First-principles data

Crystal  Space group  Functional  Remark  Result
TiRh2Sn  #139  PET-MAD-S 1.6 (machine-learned potential)  -  volume of the conventional unit cell (8 atoms) 124.6 Å³
Zr2CP  #123  MS0  -  volume of the conventional unit cell 63.42 Å³; number of atoms in the cell 4
Cs2HgSn3S8  #19  RPBE  it relaxed far from the starting structure  volume of the conventional unit cell 2214 Å³; number of formula units Z 4
C14H14NiO16  #2  rVV10  -  volume of the conventional unit cell (Z = 1) 417.7 Å³
SiPt  Pmma  GGA-PBEsol  -  volume of the conventional unit cell 57.02 Å³; number of atoms in the cell 4
Sn3SeTe2  #15  PET-OMAD-S (machine-learned potential)  -  volume of the conventional unit cell 705.7 Å³; number of formula units Z 4; volume per atom 29.40 Å³
MoRh  #166  optPBE-vdW  -  volume of the conventional unit cell (hexagonal axes, Z = 3) 89.87 Å³; volume per atom 14.98 Å³
NdGaO3  R-3c  GGA-PBEsol  -  volume of the conventional unit cell (hexagonal axes, 30 atoms) 340.3 Å³